DFT results

Na2AgYI6 in R3 by r2SCAN+rVV10 → main component V_zz of the EFG tensor at Ag 12.8 ×10²¹ V/m², EFG asymmetry parameter η at the Ag site 0.00, main component V_zz of the EFG tensor at Y 0.169 ×10²¹ V/m², EFG asymmetry parameter η at the Y site 0.00
Cs2YGaBr6 in P21/c by r2SCAN+rVV10 → main component V_zz of the EFG tensor at Ga 0.31 ×10²¹ V/m², EFG asymmetry parameter η at the Ga site 0.79, size of the Ga NMR quadrupolar coupling C_Q 1.28 MHz, highest zero-field quadrupole resonance frequency of the Ga nuclei 0.701 MHz
RuP₃O₉ in No. 15 by r2SCAN → main component V_zz of the EFG tensor at Ru -20.8 ×10²¹ V/m², EFG asymmetry parameter η at the Ru site 0.11, size of the Ru NMR quadrupolar coupling C_Q 231 MHz, highest zero-field quadrupole resonance frequency of the Ru nuclei 69.3 MHz
LaYInGa intermetallic in No. 99 by r2SCAN → main component V_zz of the EFG tensor at In -0.86 ×10²¹ V/m², EFG asymmetry parameter η at the In site 0.00, size of the In NMR quadrupolar coupling C_Q 16.1 MHz, highest zero-field quadrupole resonance frequency of the In nuclei 2.69 MHz, main component V_zz of the EFG tensor at Ga 0.11 ×10²¹ V/m², EFG asymmetry parameter η at the Ga site 0.00
MgZn₃Ga intermetallic in No. 11 by r2SCAN → main component V_zz of the EFG tensor at Mg 1.09 ×10²¹ V/m², EFG asymmetry parameter η at the Mg site 0.15, size of the Mg NMR quadrupolar coupling C_Q 5.23 MHz, highest zero-field quadrupole resonance frequency of the Mg nuclei 1.56 MHz, main component V_zz of the EFG tensor at Ga 6.27 ×10²¹ V/m², EFG asymmetry parameter η at the Ga site 0.57
zirconium tin antimonide Zr₂SnSb₂ in No. 127 by r2SCAN → main component V_zz of the EFG tensor at Sb 10.9 ×10²¹ V/m², EFG asymmetry parameter η at the Sb site 0.24, size of the Sb NMR quadrupolar coupling C_Q 143 MHz, highest zero-field quadrupole resonance frequency of the Sb nuclei 42.3 MHz
SrMgInAl₂ intermetallic in No. 44 by r2SCAN → main component V_zz of the EFG tensor at Sr 2.32 ×10²¹ V/m², EFG asymmetry parameter η at the Sr site 0.03, size of the Sr NMR quadrupolar coupling C_Q 17.1 MHz, highest zero-field quadrupole resonance frequency of the Sr nuclei 2.85 MHz, main component V_zz of the EFG tensor at Mg -1.08 ×10²¹ V/m², EFG asymmetry parameter η at the Mg site 0.40
Yb₄Mn₂Sn₅ intermetallic in No. 12 by r2SCAN → main component V_zz of the EFG tensor at Mn 1.09 ×10²¹ V/m², EFG asymmetry parameter η at the Mn site 0.65, size of the Mn NMR quadrupolar coupling C_Q 8.73 MHz, highest zero-field quadrupole resonance frequency of the Mn nuclei 2.45 MHz
CaV₂(HPO₄)(PO₄)₂ in No. 14 by r2SCAN+U → main component V_zz of the EFG tensor at Ca 2.54 ×10²¹ V/m², EFG asymmetry parameter η at the Ca site 0.25, size of the Ca NMR quadrupolar coupling C_Q 2.50 MHz, highest zero-field quadrupole resonance frequency of the Ca nuclei 0.533 MHz, main component V_zz of the EFG tensor at H 2.57 ×10²¹ V/m², EFG asymmetry parameter η at the H site 0.19
barium yttrium rhodium oxide Ba₃YRh₂O₉ in No. 164 by r2SCAN → main component V_zz of the EFG tensor at Y -1.11 ×10²¹ V/m², EFG asymmetry parameter η at the Y site 0.00, main component V_zz of the EFG tensor at Rh -0.40 ×10²¹ V/m², EFG asymmetry parameter η at the Rh site 0.00
zirconium tin nitride Zr₂SnN in No. 194 by r2SCAN → main component V_zz of the EFG tensor at N -0.04 ×10²¹ V/m²
BaAg₂SiO₄ in No. 23 by r2SCAN → main component V_zz of the EFG tensor at Ag 13.1 ×10²¹ V/m², EFG asymmetry parameter η at the Ag site 0.60, main component V_zz of the EFG tensor at Ba -9.65 ×10²¹ V/m², EFG asymmetry parameter η at the Ba site 0.13, size of the Ba NMR quadrupolar coupling C_Q 55.1 MHz, highest zero-field quadrupole resonance frequency of the Ba nuclei 27.6 MHz
Ba2CuPO in P21/m by r2SCAN → main component V_zz of the EFG tensor at O 3.19 ×10²¹ V/m², EFG asymmetry parameter η at the O site 0.36, size of the O NMR quadrupolar coupling C_Q 1.97 MHz, highest zero-field quadrupole resonance frequency of the O nuclei 0.578 MHz
potassium silver yttrium fluoride KAg₂YF₆ in No. 146 by r2SCAN → main component V_zz of the EFG tensor at K 1.14 ×10²¹ V/m², EFG asymmetry parameter η at the K site 0.00, size of the K NMR quadrupolar coupling C_Q 1.67 MHz, highest zero-field quadrupole resonance frequency of the K nuclei 0.833 MHz, main component V_zz of the EFG tensor at Y 2.37 ×10²¹ V/m², EFG asymmetry parameter η at the Y site 0.00
TiGe₂O₆ in No. 15 by r2SCAN → main component V_zz of the EFG tensor at Ti -2.68 ×10²¹ V/m², EFG asymmetry parameter η at the Ti site 0.72, size of the Ti NMR quadrupolar coupling C_Q 16.0 MHz, highest zero-field quadrupole resonance frequency of the Ti nuclei 3.24 MHz, main component V_zz of the EFG tensor at Ge 3.01 ×10²¹ V/m², EFG asymmetry parameter η at the Ge site 0.48
Ca₂SbO₂Se₂ in No. 12 by r2SCAN → main component V_zz of the EFG tensor at Ca 3.17 ×10²¹ V/m², EFG asymmetry parameter η at the Ca site 0.97, size of the Ca NMR quadrupolar coupling C_Q 3.13 MHz, highest zero-field quadrupole resonance frequency of the Ca nuclei 0.602 MHz, main component V_zz of the EFG tensor at Sb -6.56 ×10²¹ V/m², EFG asymmetry parameter η at the Sb site 0.75
CuCd2InSe4 in Cm by r2SCAN+rVV10 → main component V_zz of the EFG tensor at Cu 3.03 ×10²¹ V/m², EFG asymmetry parameter η at the Cu site 0.32, size of the Cu NMR quadrupolar coupling C_Q 16.1 MHz, highest zero-field quadrupole resonance frequency of the Cu nuclei 8.20 MHz, main component V_zz of the EFG tensor at In -5.37 ×10²¹ V/m², EFG asymmetry parameter η at the In site 0.48
Zr₅Rh₂In₄ intermetallic in No. 55 by r2SCAN → main component V_zz of the EFG tensor at Rh 11.5 ×10²¹ V/m², EFG asymmetry parameter η at the Rh site 0.32
strontium cobalt fluoride Sr₂CoF₆ in No. 14 by r2SCAN+U → main component V_zz of the EFG tensor at Sr -4.45 ×10²¹ V/m², EFG asymmetry parameter η at the Sr site 0.49, size of the Sr NMR quadrupolar coupling C_Q 32.8 MHz, highest zero-field quadrupole resonance frequency of the Sr nuclei 5.36 MHz, main component V_zz of the EFG tensor at Co 10.4 ×10²¹ V/m², EFG asymmetry parameter η at the Co site 0.61
Au₃SiP₇ in No. 11 by r2SCAN → main component V_zz of the EFG tensor at Si -1.49 ×10²¹ V/m², EFG asymmetry parameter η at the Si site 0.79
Ga2TeS4 in I4/m by r2SCAN+rVV10 → main component V_zz of the EFG tensor at S -6.15 ×10²¹ V/m², EFG asymmetry parameter η at the S site 0.09, size of the S NMR quadrupolar coupling C_Q 10.3 MHz, highest zero-field quadrupole resonance frequency of the S nuclei 5.17 MHz
BaScBSe₄ in No. 11 by r2SCAN → main component V_zz of the EFG tensor at Ba 6.29 ×10²¹ V/m², EFG asymmetry parameter η at the Ba site 0.46, size of the Ba NMR quadrupolar coupling C_Q 35.9 MHz, highest zero-field quadrupole resonance frequency of the Ba nuclei 18.6 MHz, main component V_zz of the EFG tensor at Sc -3.03 ×10²¹ V/m², EFG asymmetry parameter η at the Sc site 0.87
rubidium lithium uranium chloride RbLiUCl₅ in No. 15 by r2SCAN+U → main component V_zz of the EFG tensor at Rb 4.77 ×10²¹ V/m², EFG asymmetry parameter η at the Rb site 0.06, size of the Rb NMR quadrupolar coupling C_Q 15.4 MHz, highest zero-field quadrupole resonance frequency of the Rb nuclei 7.70 MHz, main component V_zz of the EFG tensor at Li 0.027 ×10²¹ V/m², EFG asymmetry parameter η at the Li site 0.66
sodium uranium sulfide NaUS₃ in No. 11 by r2SCAN+rVV10 → main component V_zz of the EFG tensor at Na -0.124 ×10²¹ V/m², EFG asymmetry parameter η at the Na site 0.18, size of the Na NMR quadrupolar coupling C_Q 0.312 MHz, highest zero-field quadrupole resonance frequency of the Na nuclei 0.157 MHz
HfNbSn in I4mm by r2SCAN → main component V_zz of the EFG tensor at Hf -7.37 ×10²¹ V/m², EFG asymmetry parameter η at the Hf site 0.00, size of the Hf NMR quadrupolar coupling C_Q 600 MHz, highest zero-field quadrupole resonance frequency of the Hf nuclei 129 MHz, main component V_zz of the EFG tensor at Nb -3.92 ×10²¹ V/m², EFG asymmetry parameter η at the Nb site 0.00
CdGaCl3 in Pnma by r2SCAN+rVV10 → main component V_zz of the EFG tensor at Cd 2.10 ×10²¹ V/m², EFG asymmetry parameter η at the Cd site 0.12, main component V_zz of the EFG tensor at Ga 2.38 ×10²¹ V/m², EFG asymmetry parameter η at the Ga site 0.87, size of the Ga NMR quadrupolar coupling C_Q 9.85 MHz, highest zero-field quadrupole resonance frequency of the Ga nuclei 5.51 MHz
CdMn2TiO6 in R3 by r2SCAN+U → main component V_zz of the EFG tensor at Cd 7.15 ×10²¹ V/m², EFG asymmetry parameter η at the Cd site 0.00, main component V_zz of the EFG tensor at Ti 2.93 ×10²¹ V/m², EFG asymmetry parameter η at the Ti site 0.00, size of the Ti NMR quadrupolar coupling C_Q 17.5 MHz, highest zero-field quadrupole resonance frequency of the Ti nuclei 3.76 MHz
BaZnF₄ (barium zinc fluoride) in No. 140 by r2SCAN → main component V_zz of the EFG tensor at Ba 2.22 ×10²¹ V/m², EFG asymmetry parameter η at the Ba site 0.00, size of the Ba NMR quadrupolar coupling C_Q 12.7 MHz, highest zero-field quadrupole resonance frequency of the Ba nuclei 6.35 MHz, main component V_zz of the EFG tensor at Zn 16.9 ×10²¹ V/m², EFG asymmetry parameter η at the Zn site 0.05
AlSAt in No. 29 by r2SCAN+rVV10 → main component V_zz of the EFG tensor at Al -1.42 ×10²¹ V/m², EFG asymmetry parameter η at the Al site 0.12, size of the Al NMR quadrupolar coupling C_Q 5.04 MHz, highest zero-field quadrupole resonance frequency of the Al nuclei 1.51 MHz, main component V_zz of the EFG tensor at S -8.54 ×10²¹ V/m², EFG asymmetry parameter η at the S site 0.11
CdMnPuO6 in P-31c by r2SCAN+U → main component V_zz of the EFG tensor at Cd -1.38 ×10²¹ V/m², EFG asymmetry parameter η at the Cd site 0.00, main component V_zz of the EFG tensor at Mn -0.68 ×10²¹ V/m², EFG asymmetry parameter η at the Mn site 0.00, size of the Mn NMR quadrupolar coupling C_Q 5.44 MHz, highest zero-field quadrupole resonance frequency of the Mn nuclei 1.63 MHz
Ba3Ge2Bi2 in Immm by r2SCAN+rVV10 → main component V_zz of the EFG tensor at Ge 12.7 ×10²¹ V/m², EFG asymmetry parameter η at the Ge site 0.95, size of the Ge NMR quadrupolar coupling C_Q 60.4 MHz, highest zero-field quadrupole resonance frequency of the Ge nuclei 9.29 MHz, main component V_zz of the EFG tensor at Bi 53.6 ×10²¹ V/m², EFG asymmetry parameter η at the Bi site 0.59
Sc2RuGe2 in C2/m by r2SCAN → main component V_zz of the EFG tensor at Ru 5.04 ×10²¹ V/m², EFG asymmetry parameter η at the Ru site 0.67, size of the Ru NMR quadrupolar coupling C_Q 56.1 MHz, highest zero-field quadrupole resonance frequency of the Ru nuclei 15.7 MHz